compound & symmetry & theory & cell volume per atom [Å3/atom] \\
\hline
trigonal CoCu3Al6 & P3m1, no. 156 & PET-OMat-S (machine-learned potential) & 14.5 \\